Simulation summary

crystal & symmetry & system & functional & result \\
\hline
Nb2ZrN3 & P-6m2, No. 187 & substitutional S impurity at the N site (SN) (site 1 of 3), on 1 of 24 sublattice sites & HSE06 & DOS within ~0.4 eV of EF 0.231 states/eV per atom \\
cobalt sulfarsenide & Pmn21, No. 31 & substitutional Cl impurity at the S site (ClS), on 1 of 8 sublattice sites & HSE06 & DOS within ~0.4 eV of EF 0.324 states/eV per atom \\
cadmium silicon arsenide & Amm2, No. 38 & - & SG4 & DOS within ~0.4 eV of EF 0.268 states/eV per atom \\
PtCa3Sr & Pm-3m, No. 221 & neutral Sr on the Pt site (SrPt), 40 atoms per supercell & SCAN & DOS within ~0.4 eV of EF 0.685 states/eV per atom \\
Ga9Zn3Sr & P-1, No. 2 & neutral missing Ga atom (VGa) (next to 8 Ga, 2 Sr and 2 Zn), 26 atoms per supercell & SOGGA & DOS within ~0.4 eV of EF 0.360 states/eV per atom \\
YLu2Sc3Pd6 & Immm & -0.5% uniaxial strain along [001] & PBEsol & DOS within ~0.4 eV of EF 0.661 states/eV per atom; strain energy Es 0.156 meV/atom; longitudinal stress in uniaxial tension (+) or compression (−) -0.541 GPa \\
InIr2Ti & P4/mmm, No. 123 & neutral Ti on the Ir site (TiIr), 32 atoms per supercell & HSE03 & DOS within ~0.4 eV of EF 0.367 states/eV per atom \\
Ga2MnSbO8 & Cmmm, No. 65 & at p = 20 GPa & PBEsol & DOS within ~0.4 eV of EF 0.207 states/eV per atom; spin polarization near the Fermi level 81.89 %; largest on-site spin moment 1.824 μ_B \\
ULi2N2 & P-3m1, No. 164 & neutral missing U atom (VU), 30 atoms per supercell & r²SCAN & DOS within ~0.4 eV of EF 0.283 states/eV per atom; spin polarization near the Fermi level 97.96 %; total magnetic moment per cell 6 μ_B; largest on-site spin moment 1.761 μ_B \\
AuZr3C & Cmcm, No. 63 & neutral Au on the Zr site (AuZr) (14-fold site), 30 atoms per supercell & PBEsol & DOS within ~0.4 eV of EF 0.712 states/eV per atom \\
Al4Pd4Ca3 & I-42m, No. 121 & - & LDA & DOS within ~0.4 eV of EF 0.474 states/eV per atom \\
TaNbCo3Ru & P2/m & 1 + 1 superlattice & r²SCAN & DOS within ~0.4 eV of EF 0.998 states/eV per atom; spin polarization near the Fermi level -10.77 %; largest on-site spin moment 1.514 μ_B \\
ZrAu2 & Cmmm & - & BEEF-vdW & DOS within ~0.4 eV of EF 0.647 states/eV per atom \\
Ga6Ti5Hf & Immm, No. 71 & neutral Ti on the Ga site (TiGa) (next to 4 Ga, 1 Hf and 7 Ti), 36 atoms per supercell & r²SCAN+SOC & DOS within ~0.4 eV of EF 0.734 states/eV per atom \\
TiNbGaAl & Pmmm & - & PBEsol & DOS within ~0.4 eV of EF 0.558 states/eV per atom \\
Pd4Zr3Sb4 & P1, No. 1 & neutral missing Sb atom (VSb) (site 3 of 4), 33 atoms per supercell & LDA & DOS within ~0.4 eV of EF 0.445 states/eV per atom \\